Simulation summary

According to r2SCAN, Ca4Al6O12(SO4) (space group I-4) has a static dielectric constant ε0 of 7.
At the r²SCAN with HSE06 band edges level, Sr vacancy in SrCa3O4 (space group Pm-3m) shows a (-/2-) charge transition level above the VBM of 1.55 eV and a (-/2-) charge transition level below the CBM of 3.48 eV.
At the PBEsol level, LiLuPtSn (space group F-43m) shows a lowest Γ-point phonon frequency excluding acoustic modes (imaginary reported as negative) of 124.5 cm-1, an ε∞ (isotropic average) of 19.01, a polarization-averaged long-wavelength refractive index of 4.361 and an optical anisotropy Δn (ne − no) of 0.000.
According to HSE06, PtN2(1 1 0) surface (space group Pa-3) (outermost layer PtN2 (out of Pt2N2), subsurface N, from the bulk band edges) has a surface ionisation energy of 5.5 eV.
At the r2SCAN level, Bi4Ta2O11 (space group P-1) (at 300 K) shows a size of cubic forces relative to harmonic forces in per cent for classical thermal motion of 15, a percent of heat-carrying phonon scattering due to four-phonon processes of 16 and a percentage contribution of tunneling to thermal conductivity of 51.
At the r2SCAN level, CsKLaBiS4 (space group P2/m) (on the lattice of CsKLaBiSe4) (remark: doubtful) shows a directional harmonic mean hole mass ⟨1/mh*⟩⁻¹ of 0.937 mₑ.
At the r²SCAN+rVV10 level, C8H18MnN16O6 (space group P-1) shows an elastic stiffness constant C44 of 3.5 GPa, an elastic stiffness constant C55 of 27.7 GPa, an elastic stiffness constant C66 of 4.1 GPa, an elastic stiffness constant C14 of 1.4 GPa, an elastic stiffness constant C15 of 1.5 GPa and an elastic stiffness constant C16 of 1.9 GPa.
According to PBEsol, Ir3RhPt2 (space group P3m1) has a density of states within about 0.2 eV of the Fermi energy of 1.557 states/eV per atom.
According to r2SCAN, V3In (space group Cmmm) has a density of states within about 0.2 eV of the Fermi energy of 1.155 states/eV per atom, a ⟨vF⟩ of 2.706 10⁵ m/s, a direction-averaged Drude plasma frequency of 4.380 eV and a (ρλ)_avg over directions of 8.539 10⁻¹⁶ Ω m².
According to r²SCAN+rVV10, C41H35FeNP2 (space group P1) has a 2p orbital population per C atom (occupied states) of 2.9, an occupied C 2p band center relative to the valence band maximum of -5.57 eV, a 3p orbital population per P atom (occupied states) of 2.6 and an occupied P 3p band center relative to the valence band maximum of -4.88 eV.
At the r2SCAN level, MgPd4Au4(4 1 1) surface (space group I4/mmm) shows a surface formation energy of 1.3 J/m².
According to r²SCAN+rVV10, CrPS4 (space group C2/m) has an electron effective mass m* of 1.60 mₑ.